At the r²SCAN level, tetragonal LaCu4As3 (P4/mmm) shows a per-atom electron population of the occupied La(5d) states of 2.1, a per-atom electron population of the occupied La(4f) states of 0.2, an E_F-referenced center of mass of the occupied La 4f partial DOS of -1.71 eV, a per-atom electron population of the occupied Cu(3d) states of 9.7, an E_F-referenced center of mass of the occupied Cu 3d partial DOS of -3.21 eV and a per-atom electron population of the occupied As(4s) states of 1.6.
At the r2SCAN shifted to the HSE06 gap level, monoclinic SrAg2SiF8 (P2/m) shows a direct absorption onset at α = 1 μm⁻¹ of 5.50 eV, a calculated E_onset − E_g of 1.42 eV, a direct absorption onset at α = 10 μm⁻¹ of 7.49 eV, an α at 589 nm (direct transitions only) of 0.00 per μm and a maximum theoretical PV efficiency for a 0.5-micrometer-thick absorber (direct absorption only) of 0.0 %.
At the r2SCAN+SOC level, orthorhombic K2ZnCl4 (Pnma) shows an energy separation of the spin-split valence bands of 0.00 meV, a k-linear spin-splitting coefficient of the valence band of 0.00 eV Å, a SOC-induced conduction-band spin splitting of 0.00 meV and a spin-splitting coefficient α_CB of 0.00 eV Å.
At the r²SCAN level, trigonal Ga9NAs8 (P31m) shows a lowest zone-center optical phonon frequency (negative if imaginary) of 59.05 cm-1.
At the r²SCAN level, monoclinic BiInGa2S6 (C2/c) shows a m_e* (DOS) of 1.0 m_0, an effective density of states in the conduction band at 300 K of 2.5e+19 cm⁻³, an energy offset of the second conduction band from the first of 0.23 eV, an effective hole mass of 1.4 m_0, a m_dh* of 1.7 m_0 and a valence band effective density of states N_v at 300 K of 5.5e+19 cm⁻³.
At the r²SCAN level, tetragonal Hf4Cr4Si7 (I4/mmm) shows a net magnetization of 0.00 μ_B/atom.
According to r2SCAN+rVV10, monoclinic Cs3ScU2Se6 (C2/m) has an average Bader charge of Cs of 0.76 e, an average Bader charge of Sc of 1.80 e, an average Bader charge of U of 1.85 e and an average Bader charge of Se of -1.30 e.
At the r²SCAN level, trigonal LaScPt2Zn2 (P-3m1) shows a magnitude of C_Q(Sc) of 8.44 MHz, a position of the highest-frequency peak in the scandium NQR spectrum of 1.81 MHz, a principal component of the electric field gradient at the zinc site of 8.25 ×10²¹ V/m², an electric field gradient asymmetry η at the zinc nucleus of 0.00, a magnitude of C_Q(Zn) of 24.3 MHz and a position of the highest-frequency peak in the zinc NQR spectrum of 7.30 MHz.
According to r2SCAN shifted to the HSE06 gap, monoclinic Rb2KPbF8 (P2/m) has a refractive index in the long-wavelength limit of 1.45, an optical permittivity ε_opt of 2.12, a refractive index at 589 nm of 1.47, a birefringence Δn at long wavelengths of 0.111, a birefringence at a wavelength of 589 nm of 0.130 and an Abbe number (ν_d) of 38.
According to r²SCAN, rhombohedral Ba9Y2Si6O24 (R-3) has an average electron effective mass of 0.57 m_0.
According to PBEsol+DMFT, D03 Fe3Ge (+0.5% uniaxial strain along [111]) has a max. long-lived d moment (PM state) of 2.353 μB and a largest instantaneous d-electron local moment of 2.609 μB.
According to r²SCAN, tetragonal KLiSe (P4/nmm) has a single-axis rms displacement u_rms (K, 0 K) of 0.064 Å, a single-axis rms displacement u_rms (Li, 0 K) of 0.093 Å and a single-axis rms displacement u_rms (Se, 0 K) of 0.047 Å.
According to HSE06+D3, triclinic C10H15N3O8 (P1) (at 2 GPa) (remark: doubtful) has an average electron effective mass of 4.95 m_0.
According to r²SCAN, Mo migration by the vacancy mechanism in TaN (P-6m2) (WC-type, on Ta's site, paired with a vacancy of Ta) has an E_m in the (0 0 1) plane of 3.80 eV, a highest saddle-point energy for solute jumps of 3.80 eV and a migration barrier ΔE_m in all three dimensions (upper limit) of 3.91 eV.
According to r²SCAN, orthorhombic V3AlC (Pnma) has a bulk modulus (K) of 170 GPa.
At the r²SCAN level, the (20-1) facet of monoclinic Ba2YAg5S6 (C2/m) shows an E_surf of 0.55 J/m2.
According to MACE-MPA-0+D3(BJ) (machine-learned potential), CsCdGaCl6 (P312) has a lowest zone-center optical phonon frequency (negative if imaginary) of 48.15 cm-1.
At the r²SCAN level, La2PdPtZn (P21/m) shows a mean Bader atomic volume of lanthanum of 23.5 Å3, a mean Bader atomic volume of palladium of 28.9 Å3, a mean Bader atomic volume of platinum of 25.9 Å3 and a mean Bader atomic volume of zinc of 17.1 Å3.
According to r2SCAN+SOC, hole-type charge carriers in monoclinic K2Mg(NH2)4 (P21/c) (remark: The holes are so heavy that they may hop rather than move in bands, which the calculation assumes) has a Seebeck coefficient (1e+18 cm⁻³ doping, 600 K) of 804 uV/K, a Seebeck coefficient (1e+19 cm⁻³ doping, 600 K) of 605 uV/K, a Seebeck coefficient (1e+20 cm⁻³ doping, 600 K) of 406 uV/K and a Seebeck coefficient (1e+21 cm⁻³ doping, 600 K) of 203 uV/K.
At the r²SCAN level, a neutral sulfur vacancy (V_S) in triclinic Ta6S (P-1) (S-rich) shows a ΔE_f of 3.46 eV.
According to r²SCAN, tetragonal MoCr4 (I4/m) has an elastic constant C11 of 296 GPa, an elastic constant C12 of 62.4 GPa, an elastic constant C13 of 24.4 GPa, an elastic constant C33 of 305 GPa, an elastic constant C44 of 95.0 GPa and an elastic constant C66 of 129 GPa.
At the r2SCAN+rVV10 level, an aluminum(100) (Fm-3m)/lead sulfide (100) (Fm-3m) junction (remark: this method failed a lab check: work of separation) shows a work of interfacial separation of 0.692 J/m2.
According to HSE06, cubic Ni4AlGe3 (Im-3m) has a lowest zone-center optical phonon frequency (negative if imaginary) of 60.94 cm-1.
At the HSE06 level, Co2AlGa2 (P-3m1) (on the lattice of Co2AlSi2) shows a density of states within about 0.2 eV of the Fermi energy of 0.499 states/eV per atom, a VRH shear modulus G of 96.11 GPa, an E_Hill of 255.4 GPa, a C11 of 368.6 GPa, a C12 of 185.5 GPa and a C13 of 140.3 GPa.